Rb6Si2O7 (space group P21/c) / r2SCAN meta-GGA / stiffness matrix element C11 62.5 GPa / stiffness matrix element C12 29.8 GPa / stiffness matrix element C13 27.5 GPa / stiffness matrix element C22 78.2 GPa / stiffness matrix element C23 32.5 GPa / stiffness matrix element C33 61.1 GPa
Bi4In2S9 (space group P-3c1), hole transport / r2SCAN+SOC (remark: The undoped crystal's own electrons and holes change the coefficient by 10 μV/K or more up to 10¹⁸ per cm³ at 600 K and up to 10¹⁹ at 900 K, and the second set's often at heavier doping and lower temperature too. Those values hang on the gap, and on giving electrons and holes the same relaxation time. r2SCAN usually makes a gap too narrow. HSE06 gives these bands a gap of 0.86 eV) / 900 K Seebeck coefficient when doped to 1e+18 carriers per cubic centimeter 56 μV/K / 900 K Seebeck coefficient when doped to 1e+19 carriers per cubic centimeter 370 μV/K / 900 K Seebeck coefficient when doped to 1e+20 carriers per cubic centimeter 214 μV/K / 900 K Seebeck coefficient when doped to 1e+21 carriers per cubic centimeter 72 μV/K
Hf10TaNbSi20As4 (space group P-1) / r2SCAN meta-GGA / rigidity modulus 97 GPa / Young's modulus of elasticity 238 GPa
Ca8La8Co7Nb8VO48 (space group P1) / r2SCAN+U / rigidity modulus 69 GPa / Young's modulus of elasticity 181 GPa